Computed values

Calculations on Pd$_2$AgBi (space group Fm$\bar{3}$m) with r²SCAN yield a Fermi velocity v$_F$ (rms) of 0.84 ×10⁶ m/s, an Allen–Dynes logarithmically averaged phonon energy of 5.2 meV, an α²F(ω)/ω-weighted RMS phonon energy of 7.6 meV, an Eliashberg function moment 2∫ω α²F(ω) dω of 35 meV², a phonon energy ħω where cumulative λ(ω) reaches λ/2 of 5.6 meV and a highest phonon energy ħω_max of 18 meV.